Calculated properties

Calculations on Ra2Ca(BO3)2 [C2/m] with r²SCAN yield an electrons per atom (filled shells, B 2p) of 1.1, a band centre from the valence band top (filled shells, B 2p) of -3.80 eV, an electrons per atom (filled shells, O 2p) of 5.2 and a band centre from the valence band top (filled shells, O 2p) of -2.17 eV.